* Ag2 Cs2 Pa1 Te4 [C2/m]: r²SCAN+rVV10 V_zz at the Cs nucleus -4.70 ×10²¹ V/m², Cs quadrupolar asymmetry parameter η_Q 0.09, Cs NQCC (absolute value) 0.390 MHz, highest pure quadrupole resonance frequency of cesium 0.084 MHz, V_zz at the Ag nucleus 1.42 ×10²¹ V/m², Ag quadrupolar asymmetry parameter η_Q 0.95